{"formula": "brucite MgH2O2", "xc": "PET-MAD-S 1.6+D3(BJ) (machine-learned potential)", "volume of the unit cell [Å³]": 39.02, "number of atoms in the cell": 5, "volume per atom [Å³]": 7.804}